Calculated properties

* Ni3N(10-11) deposited on Se(10-10): r2SCAN+rVV10 with HSE06 band edges (remark: this method failed a lab check: a barrier's change between two metals on one substrate) electron barrier 1.27 eV, hole barrier 0.31 eV